Simulation summary

Ba7Sr2 (P-62m) by r2SCAN meta-GGA → total spin moment 0.2 μB/formula unit
monoclinic BiCuTlCl$_6$ (C2) by r2SCAN meta-GGA (remark: other calculations of this phase find no net moment) → total spin moment 1.00 μB per formula unit